Hg₃I₂Te₂ (space group C2); GLLB-SC; computed E_g (GLLB-SC): 2.47 eV [lab value: Hg3I2Te2 (C2/c): band gap = 1.93 eV]